Calculated properties

crystal	symmetry	case	method	remark	result
cubic Ag₂LaY(110) surface	No. 225	7.8 Å thin film	r2SCAN	doubtful	density of states within about 0.2 eV of the Fermi level 1.027 states/eV per atom
rhombohedral PtSSe	No. 166	-	r2SCAN+rVV10	-	gap slope with pressure -229 meV/GPa; calculated gap slope with log volume 6.90 eV; calculated least direct gap slope with log volume 2.51 eV; hydrostatic bulk modulus 30.1 GPa
orthorhombic Al₄CoIrNi₂	No. 38	-	PBEsol	-	magnetic moment 0.04 μB/atom
orthorhombic Ir₅TaTi₆	No. 65	-	r2SCAN	-	permittivity at 633 nm (ε1) -6.4; permittivity at 633 nm (ε2) 36
tetragonal Co₂IrO₆	No. 136	-	r2SCAN+U	-	bulk modulus 266 GPa
rhombohedral CaSeSrTe	No. 160	-	r2SCAN+rVV10	-	rms displacement at 298 K (Se, c) 0.098 Å; rms displacement at 298 K (Se, perpendicular to c) 0.098 Å
hexagonal MoS₂(0001)/SrTiO₃(100) interface	-	-	r2SCAN+rVV10 with HSE06 band edges	-	valence offset (film less substrate) 1.15 eV; conduction offset (film less substrate) -0.739 eV
Cd₀.₇₅Zn₀.₂₅Te	No. 186	randomly substituted solid solution	r2SCAN+rVV10	-	mixing energy 6.9 meV/atom; interaction parameter 0.074 eV per shared site; density 5.77 g/cm³; volume above Vegard's law -0.2 %